First-principles data

Compound, Symmetry, Method, Remark, Total spin moment per formula unit [μB]
Eu2Ni2Ga, Pbam, PBE+U, another spin order may be lower, 14.11
monoclinic LiCuO2, No. 14, HSEsol, -, 0.00
Be3WN4, I-42m, r2SCAN+rVV10, -, 0.00
Bi4Te5S, R-3m, r2SCAN, -, 0.00
tetragonal Hf5Mn4Ru, No. 123, N12, another spin order may be lower, 2.14
monoclinic CrTi2F9, No. 5, r2SCAN+U, -, 1.00
tetragonal YbNi4P2, No. 136, r2SCAN, -, 0.00
monoclinic Mo6Co5Si7, No. 12, r2SCAN, -, 0.00
cubic CrCo2Al, No. 225, PBE, -, 3.0
monoclinic copper(II) nitrate, No. 14, r2SCAN, -, 0.00
monoclinic CoPb2I6, No. 12, rVV10, another spin order may be lower, 3.00
Mg2FeAlPO3, P4/nmm, r2SCAN, -, 0.00
monoclinic CoMnF4, No. 10, r2SCAN+U, -, 2.00
triclinic (H3O)4HfTaF12, No. 2, r2SCAN+rVV10, the magnetic order is undecided, 1.00
tetragonal Cs3KPb4, No. 118, r2SCAN, -, 0.00
cubic Ba2UMnS6, No. 225, AM05, another spin order may be lower, 5.00